Simulation summary

We ran r2SCAN on orthorhombic potassium tetrafluoroborate and found that its elastic constant (C44) is 5.2 GPa, its elastic constant (C55) is 14.1 GPa and its elastic constant (C66) is 11.8 GPa.
When RhS2O6F2 (P-1, no. 2) is calculated with r2SCAN+rVV10, the elastic constant (C44) is 16.5 GPa, the elastic constant (C55) is 15.5 GPa, the elastic constant (C66) is 18.1 GPa, the elastic constant (C14) is 9.4 GPa, the elastic constant (C15) is 2.8 GPa and the elastic constant (C16) is -1.6 GPa.
We ran r2SCAN on RbRh5S8 (C2/m) and found that its elastic constant (C46) is 11.7 GPa.
When Mg2Ir2Ge (Immm) is calculated with r2SCAN, the elastic constant (C44) is 32.5 GPa, the elastic constant (C55) is 48.4 GPa and the elastic constant (C66) is 83.0 GPa.